Computed values

AgAlTe2O8 (C2/m) | DFT-PBEsol | volume of the conventional unit cell (Z = 2) 346.4 Å³ | volume per atom 14.44 Å³
rhombohedral Ti3O (No. 167) | DFT-PBEsol | volume of the conventional unit cell (hexagonal axes) 318.2 Å³ | number of formula units Z 6
tetragonal SnTiCa2O6 (No. 123) | SevenNet-l3i5 (machine-learned potential) | volume of the conventional unit cell 125.9 Å³ | number of atoms in the cell 10
trigonal Mg2CaS3 (No. 164) | PET-MAD-S 1.6 (machine-learned potential) | volume of the conventional unit cell (6 atoms) 116.2 Å³
tetragonal Cd2Mg2CsAs3 (No. 99) | DFT-PBEsol | volume of the conventional unit cell 212.6 Å³ | number of atoms in the cell 8
La6GdSe8 (Fm-3m) | DFT (r2SCAN) | volume of the conventional unit cell 1795 Å³ | number of atoms in the cell 60
Zn2SeTe (P3m1) | PW91 | volume of the conventional unit cell 105.8 Å³ | number of formula units Z 1
trigonal InRbSbH (No. 156) | DFT-PBEsol | volume of the conventional unit cell 115.7 Å³ | number of formula units Z 1 | volume per atom 28.93 Å³
cubic TlLiCs2Cl6 (No. 225) | r2SCAN+rVV10 | volume of the conventional unit cell 1102 Å³ | number of formula units Z 4 | volume per atom 27.55 Å³
In3PSb2 (P3m1) | DFT-PBEsol | volume of the conventional unit cell 188.6 Å³ | number of formula units Z 1
B2 RhMn | SevenNet-l3i5 (machine-learned potential) (remark: not the ground state) | volume of the conventional unit cell (Z = 1) 28.10 Å³ | volume per atom 14.05 Å³
hexagonal Mn5HfO6 (No. 174) | PET-OMat-S (machine-learned potential) (remark: not the ground state) | volume of the conventional unit cell 150.1 Å³ | number of atoms in the cell 12
triclinic Rh2FeTe4 (No. 2) | hybrid DFT (HSE06) | volume of the conventional unit cell (Z = 1) 160.6 Å³
Zn5Se4S (R3m) | DFT (r2SCAN) | volume of the conventional unit cell (hexagonal axes) 663.0 Å³ | number of atoms in the cell 30
rhombohedral Ta4HfC5 (No. 166) | PET-OMat-S (machine-learned potential) | volume of the conventional unit cell (hexagonal axes) 343.6 Å³ | number of formula units Z 3
monoclinic HgCd2Mg2S5 (No. 8) | MACE-MPA-0 (machine-learned potential) | volume of the conventional unit cell 502.9 Å³ | number of atoms in the cell 20
monoclinic WAs2 (No. 12) | DFT-PBEsol | volume of the conventional unit cell 200.8 Å³ | number of formula units Z 4 | volume per atom 16.74 Å³
CoMgIn3 (Pm-3m) | DFT-PBEsol | volume of the conventional unit cell 117.2 Å³ | number of atoms in the cell 5 | volume per atom 23.45 Å³
trigonal MgSrBaH6 (No. 156) | PET-MAD-S 1.6 (machine-learned potential) | volume of the conventional unit cell 118.2 Å³ | number of atoms in the cell 9 | volume per atom 13.13 Å³
VSe (P63/mmc) | DFT-PBEsol (remark: not the ground state) | volume of the conventional unit cell (4 atoms) 66.53 Å³
In2GaAl2As5 (I-4m2) | DFT-PBEsol | volume of the conventional unit cell 496.3 Å³ | number of atoms in the cell 20
monoclinic RhMn2S6 (No. 12) | r2SCAN+rVV10 | volume of the conventional unit cell (18 atoms) 326.5 Å³ | volume per atom 18.14 Å³
CdS (P42/mnm) | DFT-PBEsol | volume of the conventional unit cell (8 atoms) 208.8 Å³
monoclinic SnBa4TeI2 (No. 10) | r2SCAN+rVV10 | volume of the conventional unit cell (8 atoms) 361.7 Å³
monoclinic Ag4CuNiIr (No. 8) | DFT (r2SCAN) | volume of the conventional unit cell (14 atoms) 209.2 Å³ | volume per atom 14.94 Å³
VCo2Sn (Fm-3m) | PET-OMat-S (machine-learned potential) | volume of the conventional unit cell 217.7 Å³ | number of formula units Z 4
orthorhombic Ti2N2O (No. 36) | DFT-PBE | volume of the conventional unit cell (20 atoms) 334.0 Å³
tetragonal Zr3SiO8 (No. 121) | SevenNet-0 (machine-learned potential) | volume of the conventional unit cell 265.8 Å³ | number of formula units Z 2
In4Ga2AlAs7 (C2) | hybrid DFT (HSE06) | volume of the conventional unit cell (28 atoms) 724.7 Å³ | volume per atom 25.88 Å³
trigonal GaPdNb6 (No. 143) | MACE-MPA-0 (machine-learned potential) | volume of the conventional unit cell 420.1 Å³ | number of atoms in the cell 24
monoclinic RaRb2O2 (No. 14) | r2SCAN+rVV10 | volume of the conventional unit cell (20 atoms) 517.4 Å³ | volume per atom 25.87 Å³
AlWB MAB phase | DFT (LDA) | volume of the conventional unit cell 135.9 Å³ | number of atoms in the cell 12